First-principles data

[r²SCAN] Sc3InO [Cmcm, No. 63]: modulus of the oxygen nuclear quadrupole coupling e²Qq/h = 1.79 MHz, highest O NQR frequency = 0.536 MHz
[r²SCAN] Ba2Pd3CuGa4 [P-4m2, No. 115]: modulus of the copper nuclear quadrupole coupling e²Qq/h = 19.1 MHz, highest Cu NQR frequency = 9.57 MHz
[r²SCAN] CaHoCuS3 [Cmcm]: modulus of the copper nuclear quadrupole coupling e²Qq/h = 6.98 MHz, highest Cu NQR frequency = 3.62 MHz
[r²SCAN] CaLaMgZn [P4mm, No. 99]: modulus of the lanthanum nuclear quadrupole coupling e²Qq/h = 23.3 MHz, highest La NQR frequency = 5.00 MHz, main component Vzz of the EFG tensor at Mg = -0.32 ×10²¹ V/m², Mg quadrupolar asymmetry parameter ηQ = 0.00, modulus of the magnesium nuclear quadrupole coupling e²Qq/h = 1.55 MHz, highest Mg NQR frequency = 0.466 MHz
[r²SCAN] HfTiSnC [P63mc, No. 186]: modulus of the titanium nuclear quadrupole coupling e²Qq/h = 9.71 MHz, highest Ti NQR frequency = 2.08 MHz, main component Vzz of the EFG tensor at Sn = -29.0 ×10²¹ V/m², Sn quadrupolar asymmetry parameter ηQ = 0.00, main component Vzz of the EFG tensor at C = 0.17 ×10²¹ V/m², C quadrupolar asymmetry parameter ηQ = 0.00
[r²SCAN+rVV10] Pr5CuBi3 [P63/mcm, No. 193]: modulus of the bismuth nuclear quadrupole coupling e²Qq/h = 107 MHz, highest Bi NQR frequency = 16.6 MHz
[r²SCAN+rVV10] C10H14CrN2NaO8 [C2/c, No. 15]: modulus of the chromium nuclear quadrupole coupling e²Qq/h = 8.06 MHz, highest Cr NQR frequency = 4.39 MHz, main component Vzz of the EFG tensor at N = -7.85 ×10²¹ V/m², N quadrupolar asymmetry parameter ηQ = 0.08, modulus of the nitrogen nuclear quadrupole coupling e²Qq/h = 3.88 MHz, highest N NQR frequency = 2.99 MHz
[r²SCAN+rVV10] KBa3NpS6 [R-3c]: modulus of the barium nuclear quadrupole coupling e²Qq/h = 42.8 MHz, highest Ba NQR frequency = 21.6 MHz, main component Vzz of the EFG tensor at S = -1.11 ×10²¹ V/m², S quadrupolar asymmetry parameter ηQ = 0.80, modulus of the sulfur nuclear quadrupole coupling e²Qq/h = 1.87 MHz, highest S NQR frequency = 1.03 MHz
[r²SCAN] MgCo3In2 [P4/mmm, No. 123]: modulus of the indium nuclear quadrupole coupling e²Qq/h = 27.3 MHz, highest In NQR frequency = 4.28 MHz
[r²SCAN+rVV10] Rb3LaSc2Te6 [C2/m, No. 12]: modulus of the scandium nuclear quadrupole coupling e²Qq/h = 0.537 MHz, highest Sc NQR frequency = 0.115 MHz
[r²SCAN+U] Cs2RbMnF6 [I4/m, No. 87]: modulus of the rubidium nuclear quadrupole coupling e²Qq/h = 7.69 MHz, highest Rb NQR frequency = 3.84 MHz, main component Vzz of the EFG tensor at Mn = -8.93 ×10²¹ V/m², Mn quadrupolar asymmetry parameter ηQ = 0.00, modulus of the manganese nuclear quadrupole coupling e²Qq/h = 71.3 MHz, highest Mn NQR frequency = 21.4 MHz
[r²SCAN+rVV10] TaICl3 [Immm, No. 71]: modulus of the iodine nuclear quadrupole coupling e²Qq/h = 710 MHz, highest I NQR frequency = 209 MHz
[r²SCAN+U+rVV10] NaSnVCl6 [P-31c, No. 163]: modulus of the chlorine nuclear quadrupole coupling e²Qq/h = 21.6 MHz, highest Cl NQR frequency = 11.2 MHz
[r²SCAN+rVV10] RbSrLaBr6 [P-31c, No. 163]: modulus of the strontium nuclear quadrupole coupling e²Qq/h = 6.49 MHz, highest Sr NQR frequency = 1.08 MHz, main component Vzz of the EFG tensor at La = 0.83 ×10²¹ V/m², La quadrupolar asymmetry parameter ηQ = 0.00, modulus of the lanthanum nuclear quadrupole coupling e²Qq/h = 4.12 MHz, highest La NQR frequency = 0.882 MHz
[r²SCAN] ScCrRh4In2 [P4/mmm, No. 123]: modulus of the chromium nuclear quadrupole coupling e²Qq/h = 2.67 MHz, highest Cr NQR frequency = 1.41 MHz, main component Vzz of the EFG tensor at Rh = -0.64 ×10²¹ V/m², Rh quadrupolar asymmetry parameter ηQ = 0.65
[r²SCAN+rVV10] BiTiAsO5 [P-1]: modulus of the titanium nuclear quadrupole coupling e²Qq/h = 32.2 MHz, highest Ti NQR frequency = 6.85 MHz, main component Vzz of the EFG tensor at As = -24.9 ×10²¹ V/m², As quadrupolar asymmetry parameter ηQ = 0.11, modulus of the arsenic nuclear quadrupole coupling e²Qq/h = 187 MHz, highest As NQR frequency = 93.7 MHz
[r²SCAN+U] Bi2MgMnO6 [P21/c, No. 14]: modulus of the magnesium nuclear quadrupole coupling e²Qq/h = 1.89 MHz, highest Mg NQR frequency = 0.518 MHz, main component Vzz of the EFG tensor at Mn = -0.71 ×10²¹ V/m², Mn quadrupolar asymmetry parameter ηQ = 0.74, modulus of the manganese nuclear quadrupole coupling e²Qq/h = 5.67 MHz, highest Mn NQR frequency = 1.57 MHz
[r²SCAN+U] LaMo(PO4)2 [P-3m1, No. 164]: modulus of the molybdenum nuclear quadrupole coupling e²Qq/h = 2.14 MHz, highest Mo NQR frequency = 0.641 MHz, main component Vzz of the EFG tensor at P = -1.99 ×10²¹ V/m², P quadrupolar asymmetry parameter ηQ = 0.01
[r²SCAN] Hf6MnBi2 [P-62m, No. 189]: modulus of the bismuth nuclear quadrupole coupling e²Qq/h = 7.09 MHz, highest Bi NQR frequency = 1.10 MHz
[r²SCAN+rVV10] RbZnBr3 [Cmc21, No. 36]: modulus of the zinc nuclear quadrupole coupling e²Qq/h = 10.7 MHz, highest Zn NQR frequency = 3.11 MHz
[r²SCAN] TiNiB [Cmcm, No. 63]: modulus of the nickel nuclear quadrupole coupling e²Qq/h = 17.2 MHz, highest Ni NQR frequency = 8.58 MHz, main component Vzz of the EFG tensor at B = -0.25 ×10²¹ V/m², B quadrupolar asymmetry parameter ηQ = 0.90, modulus of the boron nuclear quadrupole coupling e²Qq/h = 0.241 MHz, highest B NQR frequency = 0.136 MHz
[r²SCAN] ZrNi2In5 [I4/mmm]: modulus of the nickel nuclear quadrupole coupling e²Qq/h = 0.289 MHz, highest Ni NQR frequency = 0.145 MHz
[r²SCAN] RbSr(CO3)F [P-6m2]: modulus of the oxygen nuclear quadrupole coupling e²Qq/h = 6.94 MHz, highest O NQR frequency = 1.86 MHz, main component Vzz of the EFG tensor at F = -0.174 ×10²¹ V/m², F quadrupolar asymmetry parameter ηQ = 0.00
[r²SCAN] Mg2PtZn6 [P-3m1]: modulus of the zinc nuclear quadrupole coupling e²Qq/h = 12.1 MHz, highest Zn NQR frequency = 3.26 MHz